DFT results

Cr2C3N6 (R-3c, No. 167) (T = 600 K) was studied in r2SCAN, where its cubic force at classical thermal amplitudes (% of harmonic) equals 21.